At the BLYP+SOC level, Mg4AuAl [No. 97] shows a volume of the unit cell of 254.7 Å³ and a number of atoms in the cell of 12.
At the mBEEF level, CdPb3S3Se [Pmmm] shows a volume of the unit cell of 207.7 Å³, a number of formula units Z of 1 and a volume per atom of 25.96 Å³.
At the MACE-MPA-0 (machine-learned potential) level, MnFe2Co [No. 47] shows a conventional cell volume (Z = 1) of 46.48 Å³.
At the PET-OMat-S (machine-learned potential) level, CdTi2SiO6 [No. 164] shows a cell volume V (10 atoms) of 117.4 Å³.
At the r2SCAN level, Gd6NiTe2 [P-62m] shows a volume of the conventional unit cell (9 atoms) of 247.5 Å³.
At the PBEsol level, Ga8P7Sb [No. 121] shows a cell volume V of 671.8 Å³, a number of atoms in the cell of 32 and a volume per atom of 20.99 Å³.
At the r2SCAN level, LaYO3 [Imma] shows a unit cell volume of 309.2 Å³, a number of formula units Z of 4 and a volume per atom of 15.46 Å³.
According to PBEsol, Mn4Fe2PbAs [No. 115] (remark: doubtful) has a volume of the conventional unit cell of 99.17 Å³ and a number of atoms in the cell of 8.
At the r2SCAN level, Pb6SiC5 [Cm] shows a unit cell volume of 524.8 Å³ and a number of formula units Z of 2.
According to r2SCAN, Ta3MoCo2 [No. 42] has a volume of the conventional unit cell of 359.5 Å³, a number of atoms in the cell of 24 and a volume per atom of 14.98 Å³.
According to HSE06, KBaBiUO7 [No. 11] has a unit cell volume (Z = 2) of 359.7 Å³.
At the PET-OMat-S (machine-learned potential) level, SiGe [No. 186] shows a unit cell volume of 175.7 Å³, a number of formula units Z of 4 and a volume per atom of 21.96 Å³.
According to r2SCAN, Eu3ReO6 [No. 14] has a cell volume V (Z = 2) of 280.0 Å³.
According to r²SCAN+rVV10, Na2Si4O9 [No. 14] has a unit-cell volume (60 atoms) of 755.4 Å³.
According to r2SCAN, K3TlY2O6 [C2/m] has a volume of the unit cell (24 atoms) of 382.6 Å³.
At the WC level, GaAl3N4 [No. 156] shows a conventional cell volume of 86.41 Å³ and a number of formula units Z of 1.